Computed values

R-3 La4Ti3O12 (10-14)/I-4 Cu2ZnSnS4 (100) heterostructure by r2SCAN+rVV10 with HSE06 band edges => valence offset (film less substrate) -1.71 eV, conduction offset (film less substrate) 1.45 eV